Computed values

Within HSE06, Sn2Cd2Sb3P (C2, No. 5) is found to have a unit-cell volume of 516.0 Å³ and a number of formula units Z of 2.
Within r2SCAN, Na2PbSnS3O12 (P2_13, No. 198) is found to have a volume of the unit cell of 1088 Å³, a number of formula units Z of 4 and a volume per atom of 14.32 Å³.
Within r²SCAN+rVV10, Al2NbMo (P4/mmm, No. 123) is found to have a unit cell volume (4 atoms) of 63.27 Å³ and a volume per atom of 15.82 Å³.
Within r²SCAN+rVV10, CsC4 (Pmma) is found to have a unit cell volume (10 atoms) of 129.5 Å³ and a volume per atom of 12.95 Å³.
Within PET-OMAD-S (machine-learned potential), AlCdCuS3 (Cm, No. 8) is found to have a cell volume V of 240.4 Å³ and a number of formula units Z of 2.
Within r2SCAN, Co17Ag20GaGe3 (P-3) is found to have a volume of the unit cell (Z = 1) of 591.2 Å³ and a volume per atom of 14.42 Å³.
Within PET-OMat-S (machine-learned potential), ZrMnAuIn (P4mm) is found to have a conventional cell volume (4 atoms) of 77.27 Å³ and a volume per atom of 19.32 Å³.
PtPdFe2Mn2 (P2/m, No. 10) was studied in optPBE-vdW (remark: not the ground state), where its cell volume V equals 85.10 Å³ and its number of formula units Z equals 1.
Within SevenNet-0+D3(BJ) (machine-learned potential), AlGaPSb (I2_12_12_1, No. 24) is found to have a volume of the conventional unit cell of 383.7 Å³ and a number of formula units Z of 4.
Within WC, YCsS2 (P6_3/mmc, No. 194) is found to have a unit-cell volume of 223.7 Å³ and a number of atoms in the cell of 8.
Within PBEsol, Y2Sc2As3S (Cmmm) is found to have a volume of the unit cell of 340.4 Å³ and a number of formula units Z of 2.
Within PBEsol, GaCsBr4 (Pnma, No. 62) is found to have a conventional cell volume of 901.8 Å³ and a number of formula units Z of 4.
Within PBE, Nb5Hf3C5N3 (Amm2, No. 38) is found to have a unit-cell volume (32 atoms) of 367.7 Å³.
Ni (I4/mmm, No. 139) was studied in WC, where its unit cell volume (2 atoms) equals 20.85 Å³.
Within HSE06, CuCaP (P6_3/mmc, No. 194) is found to have a conventional cell volume of 111.5 Å³ and a number of atoms in the cell of 6.
Within PET-OMat-S (machine-learned potential), SnFeU (P-62m, No. 189) is found to have a volume of the conventional unit cell (9 atoms) of 172.9 Å³.
Within r²SCAN+D4, Ti2SbTe2 (P-3m1) is found to have a unit cell volume (5 atoms) of 129.1 Å³.
Within PBEsol, TiNi2 (Fd-3m) is found to have a unit cell volume of 289.8 Å³, a number of atoms in the cell of 24 and a volume per atom of 12.07 Å³.
Within PBEsol, Mo3CrB4 (Cm, No. 8) is found to have a conventional cell volume of 155.7 Å³ and a number of formula units Z of 2.
Within PBEsol+D3(BJ), InCuLi2 (Fm-3m, No. 225) is found to have a volume of the conventional unit cell of 217.4 Å³, a number of atoms in the cell of 16 and a volume per atom of 13.59 Å³.
zinc-blende MnN (F-43m) was studied in PET-OMat-S (machine-learned potential), where its cell volume (Z = 4) equals 79.71 Å³.
Within r2SCAN, Al2CuPd6 (Fmmm, No. 69) is found to have a cell volume V of 508.0 Å³ and a number of atoms in the cell of 36.
hcp Co was studied in RPBE, where its unit-cell volume equals 22.60 Å³ and its number of atoms in the cell equals 2.
In3AlGa2N6 (Cm) was studied in PBEsol, where its unit cell volume equals 317.4 Å³ and its number of formula units Z equals 2.
Within HISS+SOC, BiSc6As2Se3 (C2/m, No. 12) is found to have a conventional cell volume of 509.3 Å³, a number of formula units Z of 2 and a volume per atom of 21.22 Å³.
Na4CsH5 (C2/m, No. 12) was studied in r2SCAN, where its volume of the unit cell equals 365.2 Å³ and its number of formula units Z equals 2.
Within PBE0, SiO2 (I-4m2, No. 119) is found to have a conventional cell volume (30 atoms) of 625.8 Å³.
TaW2N5 (P3) was studied in r2SCAN, where its cell volume V (24 atoms) equals 266.4 Å³.
Cd4PtRh (I4/mmm, No. 139) was studied in MACE-MPA-0 (machine-learned potential), where its conventional cell volume equals 268.3 Å³ and its number of atoms in the cell equals 12.
GaCdCs3S4 (P2_12_12_1, No. 19) was studied in HSE06, where its unit cell volume equals 1263 Å³ and its number of atoms in the cell equals 36.
Within r²SCAN+rVV10, InSb2SeS3Cl (P2/m, No. 10) is found to have a unit cell volume (Z = 2) of 373.3 Å³ and a volume per atom of 23.33 Å³.
ZnNi2Re (Pmmm, No. 47) was studied in optB88-vdW, where its cell volume V (Z = 1) equals 49.75 Å³.